Calculated properties

## orthorhombic AgBiSCl₂ (Cmcm, no. 63), point defect V_S
r2SCAN with HSE06 band edges results
remark: further charges may be stable
unpaired-spin count for q = +2: 0.00
unpaired-spin count for q = +1: 1

## monoclinic Tl₂Ti₂O₇ (P2₁/c, no. 14)
r2SCAN results
total magnetic moment per atom: 0.0 μB/atom

## rocksalt magnesium oxide
r2SCAN results
formation energy from the elements: -3.0 eV per atom
expt.: formation enthalpy = -3.1181 eV/atom (periclase, 298 K, coarse crystals)

## orthorhombic YBiO₂Se (Cmcm, no. 63), +1.2% isotropic strain within the (100) plane
r2SCAN results
CBM effective mass: 0.60 mₑ

## trigonal TiNb₃C₂P₂ (P3m1, no. 156)
PBEsol results
frequency of the lowest Γ-point optical mode (negative values denote imaginary frequencies): 134.5 cm^-1

## FeRhIr4 (Pmmm)
r2SCAN results
imaginary dielectric function ε2 (interband only) at 3 eV: 19
imaginary dielectric function ε2 (interband only) at 5 eV: 6.8

## FeO (Ama2)
r2SCAN+U results
total magnetic moment per atom: 0.0 μB/atom

## monoclinic (NH₄)₂CrO₄ (C2/m, no. 12)
r2SCAN+rVV10 results
formation energy from the elements: -1.0 eV per atom
expt.: formation enthalpy = -279 kcal/mol (298 K)

## monoclinic ZnFe₂Cl₈ (C2/m, no. 12)
r2SCAN+U+rVV10 results
calculated smallest valence-to-conduction band separation at the same k-point: 2.60 eV

## tetragonal ScCu₄Zn₂ (I4/mmm, no. 139)
r2SCAN results
bandwidth of hyperbolic dispersion: 0.00 eV
interband ε2 averaged over 800–2500 nm: 39

## (001)-oriented monoclinic rubidium copper trichloride surface (C2/c, no. 15), terminated by Cl over Rb, from the bulk band edges
r2SCAN results
E_vac − E_CBM: 5.0 eV

## cubic In₃AlP₄ (P4̄3m, no. 215), point defect P_Al, in the growth regime where the defect forms most readily
r2SCAN with HSE06 band edges results
defect formation energy of the +2 charge state for EF at the valence band edge: -0.23 eV
defect formation energy of the +1 charge state for EF at the valence band edge: 0.86 eV
defect formation energy of the 0 charge state for EF at the valence band edge: 2.09 eV
defect formation energy of the -1 charge state for EF at the valence band edge: 3.98 eV
defect formation energy of the -2 charge state for EF at the valence band edge: 6.25 eV